Crystal; Symmetry; Method; Remark; Result
ZnAlAsTe; Pmn2₁; r2SCANh; -; "unit cell volume 203.4 Å³; number of atoms in the cell 8"
ZrNbPd₁₂Sb₂; I4/mmm; HSE06; -; "volume of the conventional unit cell 506.4 Å³; number of atoms in the cell 32; volume per atom 15.82 Å³"
full-Heusler TiFe₂Sn; -; CHGNet 0.3.0 (machine-learned potential); -; "unit cell volume 221.1 Å³; number of formula units Z 4"
TlPO₄; I4̄; SevenNet-0 (machine-learned potential); doubtful: it relaxed to a cell whose proportions differ from the given one's by over 8%; "volume of the unit cell 227.7 Å³; number of atoms in the cell 12; volume per atom 18.98 Å³"